PET-OMat-S (machine-learned potential) run on H-phase AlTi2N finished: cell volume = 106.1 Å³, number of atoms in the cell = 8
PBEsol run on Au2Nb [P6/mmm, #191] finished: cell volume (3 atoms) = 50.46 Å³
HSE06 run on chalcopyrite CuGaSe2 [I-42d] finished: cell volume (Z = 4) = 354.3 Å³, volume per atom = 22.15 Å³
SevenNet-l3i5 (machine-learned potential) run on SnK2Cs2GeF12 [C2, #5] finished: cell volume = 831.3 Å³, number of formula units Z = 2
r2SCAN+D3(BJ) run on BiSb3SeTe5 [Cm, #8] finished: cell volume = 647.8 Å³, number of atoms in the cell = 20
r2SCAN run on WNbO4 [Cmmm, #65] finished: cell volume (Z = 2) = 136.7 Å³, volume per atom = 11.39 Å³
r2SCAN run on wurtzite-derived beryllium silicon nitride finished: cell volume (Z = 4) = 133.6 Å³, volume per atom = 8.352 Å³
r2SCAN+U run on MoGaBa2O6 [I4/mmm, #139] finished: cell volume = 259.4 Å³, number of atoms in the cell = 20, volume per atom = 12.97 Å³
PBEsol+D3(BJ) run on Cs2ZnO2 [I4/mmm] finished: cell volume (Z = 2) = 239.0 Å³, volume per atom = 23.90 Å³
vdW-DF-cx run on Al4CuIr [P4/mcc, #124] finished: cell volume (12 atoms) = 188.0 Å³
PBEsol+D3(BJ) run on B3 aluminum phosphide finished: cell volume (Z = 4) = 159.7 Å³
PBE+D3(BJ) run on selenium disulfide [C2, #5] (remark: doubtful) finished: cell volume (Z = 2) = 142.2 Å³
r2SCAN run on PtTa [Pmma, #51] finished: cell volume (4 atoms) = 64.74 Å³
MACE-MPA-0 (machine-learned potential) run on HfGeZr2O8 [I-42m, #121] finished: cell volume (Z = 2) = 270.3 Å³
r2SCAN run on Bi2SnAgRb [P3m1, #156] finished: cell volume (Z = 1) = 188.4 Å³
SOGGA11 run on Al3Ag2Ta [P4mm, #99] finished: cell volume (6 atoms) = 104.3 Å³
PBEsol run on strontium metavanadate [C2/m, #12] finished: cell volume = 231.6 Å³, number of formula units Z = 2
r2SCAN+rVV10 run on TaC2O6 [P-1, #2] finished: cell volume = 463.3 Å³, number of atoms in the cell = 36
r2SCAN run on Zr6CrSb2 [P-62m] finished: cell volume (Z = 1) = 197.5 Å³
r2SCAN+rVV10 run on SnHgCu2Te3Se [Cm, #8] finished: cell volume (Z = 2) = 453.0 Å³
PBEsol run on lithium thiogallate [I-42d, #122] finished: cell volume (Z = 4) = 321.5 Å³
r2SCAN run on hafnium titanate [I-4m2, #119] finished: cell volume (12 atoms) = 151.8 Å³
HISS run on FeRu5Sn6 [C2/m] finished: cell volume (Z = 2) = 461.4 Å³, volume per atom = 19.23 Å³
r2SCAN run on AmAcN2 [R-3m, #166] finished: cell volume (hexagonal axes) = 217.1 Å³, number of atoms in the cell = 12, volume per atom = 18.09 Å³